[r2SCAN+rVV10] tetragonal B2Ca2FeRu (P-4m2, #115): minimum iron–boron bond distance d_min = 2.07 Å, minimum ruthenium–boron bond distance d_min = 2.07 Å, minimum calcium–boron bond distance d_min = 3.04 Å
[r2SCAN+rVV10 with HSE06 band edges] bilayer with PtSTe on top of WTe2: ΔEc (PtSTe relative to WTe2) = -0.149 eV
[r2SCAN+rVV10 with HSE06 band edges] Ru2Si(001)/HfGeTe4(010) (remark: this method failed a lab check: a barrier's change between two metals on one substrate): barrier height ΦBn = 0.215 eV, barrier height ΦBp = 0.436 eV
[DFT-r2SCAN] monoclinic Mg2PdSi2 (C2/m, #12): interband imaginary permittivity ε″ at 3 eV = 22, interband imaginary permittivity ε″ at 5 eV = 6.6